When Y3Cu4Zn4 (space group Immm) is calculated with DFT (r2SCAN), the interband ε2 at 0.5 eV is 111, the interband ε2 at 0.75 eV is 57, the interband ε2 at 1 eV is 33, the interband ε2 at 1.25 eV is 23, the interband ε2 at 1.5 eV is 14 and the interband ε2 at 2 eV is 7.3.